Computed values

According to r2SCAN, Sr₆Ir(CN₂)₂N₃ (P2₁2₁2) has a B/G ratio of 2.19, a longitudinal acoustic velocity of 4.56 km s⁻¹, a shear wave velocity of 2.43 km s⁻¹, a mean sound velocity vm of 2.71 km s⁻¹, a Debye characteristic temperature of 311 K and a κph,min of 0.77 W/m-K.
At the HSE06 level, TiMoCo₂ (Cmmm) (remark: doubtful: it includes the strain energy of another functional's geometry) shows a formation energy per atom of 0.3 eV atom⁻¹.
At the r2SCAN level, Sc₂Ni₂Al (C2/c) shows a bulk modulus B0 of 114 GPa.
At the r2SCAN shifted to the HSE06 gap level, Rb₂Ti(PO₄)₂ (P3̄) shows a refractive index in the long-wavelength limit of 1.69, an ε∞ of 2.87, a refractive index at 589 nm of 1.73, a Δn (long-wavelength limit) of 0.025, an optical birefringence at 589 nm of 0.029 and an Abbe number (νd) of 26.
According to r2SCAN+U, Mg30NiAlO32 (P4/mmm) has a ⟨q_Bader⟩(Mg) of 1.74 e, a ⟨q_Bader⟩(Ni) of 0.65 e, a ⟨q_Bader⟩(Al) of 2.58 e and a ⟨q_Bader⟩(O) of -1.74 e.
According to PBEsol, a Sb-on-S substitution (Sb_S) (site 3 of 9) in a sheet of Hf₃Zr₂S₉Te (1 of 18 replaced) has an a-axis lattice constant of 3.595 Å, a b of 15.93 Å, a thickness d from the bottommost to the topmost atom of 3.516 Å, a mean distance between the dopant and its 3 nearest neighbours of 2.908 Å and a change in the in-plane area per atom of -0.008 %.
According to r2SCAN, ZrTi₃Ir₄ (P4/mmm) (remark: metallic, and in good metals electrons carry most of the heat) has a B/G ratio of 2.46, a longitudinal acoustic velocity of 5.11 km s⁻¹, a shear wave velocity of 2.62 km s⁻¹, a mean sound velocity vm of 2.94 km s⁻¹, a Debye characteristic temperature of 350 K and a κph,min of 0.92 W/m-K.
According to PBEsol, WTi₂SiC₄ (P3m1) has a frequency of the lowest Γ-point optical mode (negative values denote imaginary frequencies) of 88.37 cm^-1.
At the r2SCAN level, YNiGe (Imm2) shows an electron occupation of the 4d subshell per yttrium atom of 2.2, a band center ε_4d − EF of occupied Y states of -2.62 eV, an electron occupation of the 3d subshell per nickel atom of 8.9, a band center ε_3d − EF of occupied Ni states of -1.81 eV, an electron occupation of the 4s subshell per germanium atom of 1.4 and a band center ε_4s − EF of occupied Ge states of -8.99 eV.
According to r2SCAN+U+rVV10, Rb₂InCrBr₆ (Fm3̄m) has a calculated electronic band gap of 0.3 eV.
At the r2SCAN+U level, CuFeO(PO₄) (Pnma) (300 K) shows a heat-carrier mean free path (median) of 30 nm, a median group velocity of heat-carrying phonons of 3.2 km s⁻¹ and a median lifetime of heat-carrying phonons of 8.9 ps.
At the r2SCAN level, DySnGe (Cmcm) shows an average vibrational frequency of the dysprosium atoms of 101 cm^-1, an average vibrational frequency of the tin atoms of 109 cm^-1 and an average vibrational frequency of the germanium atoms of 142 cm^-1.